Computed values

At the r2SCAN level, the oxygen 1s core state in GaO4Ru in P2_1/c (reference: IrO2, in space group 136) shows an initial-state contribution to the core-level shift of -2.00 eV.